First-principles data

r2SCAN run on NiAs-type NiS, Ni interstitial finished: interstitial nickel binding energy = -1.83 eV, volume change on inserting one Ni atom = 13.0 Å3, Ni-induced change in net cell magnetic moment (one atom added) = 0.00 μB
HSE06+D3(BJ) run on AgS2Sb (space group Pnma, #62) finished: effective mass of electrons = 0.34 m_0